formula & space group & functional & result \\
\hline
CdSiPSb & I212121 & GGA-PBEsol & unit cell volume (Z = 4) 400.0 Å³ \\
TiS & P63/mmc & SevenNet-0 (machine-learned potential) & unit cell volume 59.65 Å³; number of formula units Z 2; volume per atom 14.91 Å³ \\
YCuTeSe & P3m1 & r²SCAN & unit cell volume 103.4 Å³; number of atoms in the cell 4; volume per atom 25.84 Å³ \\
Mg3Cd3S3Te2Se & P31m & PET-MAD-S 1.6 (machine-learned potential) & unit cell volume (Z = 1) 334.5 Å³ \\